Li2Ni(PO4)F in Pnma, orthorhombic was studied in DFT-HSE06, where its calculated minimum direct band gap equals 5.47 eV.